DFT results

SnSSe (Se content 37.5%) in Pnma, configurationally random alloy by DFT-HSE06 → computed band gap with spin-orbit coupling 1.12 eV, computed least direct gap 1.41 eV, computed gap bowing -0.05 eV
CaAl2B28 in P1 by DFT-r2SCAN → elastic constant (C11) 423 GPa, elastic constant (C12) 66.1 GPa, elastic constant (C13) 80.0 GPa, elastic constant (C22) 437 GPa, elastic constant (C23) 62.4 GPa, elastic constant (C33) 471 GPa
FeIr4ZnGa2 in P4/mmm by DFT-r2SCAN → magnetisation 0.47 T, spin polarisation at Fermi level 31 %
EuFe2AsN in Cmcm by DFT-HSE06 → computed band gap 0.00 eV
BaSrTi2O6 in Fm-3m by DFT-r2SCAN → electron effective mass 0.62 m_e
Sc5TiIr6 in Immm by DFT-r2SCAN → mean Bader basin volume (Sc) 9.4 Å³, mean Bader basin volume (Ti) 9.1 Å³, mean Bader basin volume (Ir) 23.3 Å³
Ni2PtAu in P4/nmm by DFT-r2SCAN → volume 13.6 Å³/atom
P-Ti3AlC, Co as a dilute alloying solute by DFT-r2SCAN (remark: it replaces Al) → heat of solution at saturation 0.82 eV, change of volume -2.7 Å³ per solute atom, solute moment 1.9 μB
Zr5NbN6 in C2/m by DFT-r2SCAN → volume 11.8 Å³/atom
YCoIr in Imma by DFT-r2SCAN → magnetisation 0.40 T, spin polarisation at Fermi level -38 %
Ta2Cr2C3 in C2/m by DFT-r2SCAN → states at Fermi level with spin-orbit coupling 0.35 per eV per atom, cohesive energy with spin-orbit coupling 6.80 eV/atom
Y2PtAg in Fm-3m by DFT-r2SCAN → plasma frequency 5.27 eV, rms Fermi velocity 6.35 ×10⁵ m/s, resistivity times mean free path 11.4 ×10⁻¹⁶ Ω m²
RbCd2Cl5 in Cmcm by r2SCAN+rVV10 → energy above hull 31 meV/atom, cohesive energy 2.90 eV/atom, density 3.84 g/cm³
Pd8AgSe2 in Cm by DFT-r2SCAN → states at the Fermi level per eV per atom of its element (Pd 4d) 0.45, states at the Fermi level per eV per atom of its element (Ag 4d) 0.081, states at the Fermi level per eV per atom of its element (Se 4p) 0.52
MgSc2Al in Fm-3m by WC → density of states within about 0.2 eV of the Fermi level 0.643 states/eV per atom, mean Fermi velocity 3.235 10⁵ m/s
KCrMo2O8 in P-3m1 by r2SCAN+U → field gradient Vzz (K) -2.70 ×10²¹ V/m², field gradient's asymmetry (K) 0.00, quadrupole coupling size (K) 3.93 MHz, highest NQR line (K) 1.97 MHz, field gradient Vzz (Cr) -0.33 ×10²¹ V/m², field gradient's asymmetry (Cr) 0.18